First-principles data

When tetragonal zircon BiVO4 (+1.5% uniaxial deformation along [001]) is calculated with r²SCAN, the calculated E_gap is 2.83 eV.
We ran r²SCAN on Mn7Ir4Ga (space group I-4m2) and found that its r²SCAN-calculated μ_0M_s is 0.28 T, its self-consistent r2SCAN anisotropy field is 49.9 T, its (BH)max upper limit (r2SCAN, self-consistent) is 16 kJ/m³ and its self-consistent magnetic hardness factor κ at the r2SCAN level is 9.43.
We ran r²SCAN on MgCd3S4 (space group P-43m) (-2.4% biaxial strain in the (001) plane) and found that its strain energy E_s is 4.554 meV/atom and its average in-plane normal stress (+ tensile, − compressive) is -1.264 GPa.
We ran GGA-PBEsol on Cu2AuAl (space group P4/mmm) and found that its lowest optical phonon frequency at Γ (imaginary shown as negative) is 132.7 cm^-1.
We ran GGA-PBEsol on Ba3WO6 (space group Fm-3m) (remark: doubtful) and found that its hole effective mass (harmonic mean over directions) is 2.390 m0.
We ran r²SCAN on ErCoGa5 (space group P4/mmm) and found that its plasma energy ħω_p is 4.86 eV, its root mean square (RMS) electron velocity on the Fermi surface is 7.68 ×10⁵ m/s, its ρ_0 × λ is 16.4 ×10⁻¹⁶ Ω m², its smallest principal plasma frequency is 3.70 eV, its maximum Drude plasma frequency is 5.34 eV and its product of resistivity and electron mean free path along the most favourable axis is 13.7 ×10⁻¹⁶ Ω m².
We ran r²SCAN+rVV10 on monolayer phosphorene on Mg(0001) and found that its unrelaxed work of adhesion is 0.768 J m-2, its interface distance d is 2.64 Å, its WF of the contact is 3.84 eV and its change in vacuum level upon adsorption of the 2D material is 0.653 eV.
When BaSrPdF6 (space group Aea2) is calculated with r²SCAN, the main component V_zz of the EFG tensor at Ba is 1.67 ×10²¹ V/m², the asymmetry parameter η of the Ba EFG tensor is 0.23, the Ba NQCC (absolute value) is 9.54 MHz, the highest Ba NQR frequency is 4.81 MHz, the main component V_zz of the EFG tensor at Sr is 4.12 ×10²¹ V/m² and the asymmetry parameter η of the Sr EFG tensor is 0.24.